Calculations on Ag2LaYSe4 in P2/m with r²SCAN (remark: doubtful) yield a CBM effective mass of 0.90 m_0. With HSE06, we obtain for GaRuSbO6 in P4_2nm, tetragonal a computed VBM–CBM gap of 2.33 eV. With r²SCAN, we obtain for Au8Sn3 in C2/m, monoclinic a real permittivity ε′ at 633 nm of -15 and an ε″(633 nm) of 20. With r²SCAN, we obtain for Hf4C2AsTe in P-6m2, hexagonal a bare plasma frequency ωpl of 3.63 eV, an RMS Fermi velocity of 5.28 ×10⁵ m/s, a resistivity–mean free path product (ρλ) of 20.9 ×10⁻¹⁶ Ω m², a minimum unscreened plasma frequency of 2.07 eV, an ωp,max of 4.20 eV and a figure of merit ρλ along the optimal transport axis of 16.2 ×10⁻¹⁶ Ω m². Calculations on Fe5Al4Si in P4/mmm with r²SCAN yield a modulus of elasticity in shear of 100 GPa and an elastic modulus (E) of 249 GPa. With r2SCAN+rVV10, we obtain for Y4SnPTe2 in P2/m, monoclinic a dNN(Y–P) of 2.87 Å, a dNN(Y–Sn) of 2.97 Å and a dNN(Y–Te) of 3.09 Å. Calculations on Al20AsN19 in Pm, monoclinic with r²SCAN yield a computed VBM–CBM gap of 0.37 eV. Calculations on CoNi in P4/nmm with MACE-MPA-0 (machine-learned potential) yield a volume per atom of 10.9 Å³ per atom.